Sc2(SO4)3(10-14) surface (space group R-3c, No. 167), ScO2-terminated, with O beneath, from the bulk band edges
functional: DFT-r2SCAN
surface ionization potential (IP): 7.6 eV